Calculated properties

r²SCAN predicts that CaCuF5 (P21/c) has a mean Bader basin volume V_Bader of Ca of 11.7 Å^3, a mean Bader basin volume V_Bader of Cu of 7.0 Å^3 and a mean Bader basin volume V_Bader of F of 15.1 Å^3.